DFT results

formula; space group; theory; remark; magnetic moment [μB per formula unit]
Ce4Mo4Al7C3; P-1; r²SCAN; -; 2.54
La3Y7; #12; r²SCAN; -; 0.00
Ca2Ti2MnO8; #12; r²SCAN; another spin order may be lower; 3.00
La2GeS; #166; r²SCAN; -; 0.00